DFT results

crystal & space group & method & result \\
\hline
monoclinic NaAsTe₂ & C2/c & r²SCAN with independent particles and HSE06's gap & photovoltaic efficiency limit for an absorber thickness of 100 nm 20.9 % \\
rhombohedral NaSnI₃ & R3c & an independent-particle absorption spectrum (r²SCAN+rVV10, shifted to HSE06's gap) & photovoltaic efficiency limit for an absorber thickness of 100 nm 15.2 %; Δn at 589 nm 0.018; refractive index n (λ = 589 nm) 2.82; calculated energy of the absorption threshold above the fundamental gap 0.07 eV \\
tetragonal LiAlSn₂Sb₄ & I4̄ & an independent-particle absorption spectrum (r²SCAN+rVV10, shifted to HSE06's gap) & photovoltaic efficiency limit for an absorber thickness of 100 nm 15.4 %; Δn at 589 nm 0.306; refractive index n (λ = 589 nm) 4.06; calculated energy of the absorption threshold above the fundamental gap 0.23 eV \\
tetragonal LiBaP & P4/nmm & an independent-particle absorption spectrum (r²SCAN+rVV10, shifted to HSE06's gap) & photovoltaic efficiency limit for an absorber thickness of 100 nm 16.4 %; Δn at 589 nm 0.006; refractive index n (λ = 589 nm) 3.12; calculated energy of the absorption threshold above the fundamental gap 0.00 eV \\